Simulation summary

According to N12-SX, orthorhombic K<sub>2</sub>TlCl<sub>3</sub> (Immm, No. 71) has a unit-cell volume (Z = 2) of 389.2 Å³.
At the r2SCAN level, orthorhombic CsRb<sub>3</sub>P<sub>2</sub>Br<sub>10</sub> (Pmm2, No. 25) shows a unit cell volume of 587.7 Å³, a number of formula units Z of 1 and a volume per atom of 36.73 Å³.
At the PBEsol level, monoclinic La<sub>4</sub>Mg<sub>7</sub>Ge<sub>6</sub> (C2/m, No. 12) shows a unit cell volume of 789.1 Å³ and a number of formula units Z of 2.
At the r2SCAN level, tetragonal ZrCd (P4/nmm, No. 129) shows a cell volume (4 atoms) of 87.24 Å³ and a volume per atom of 21.81 Å³.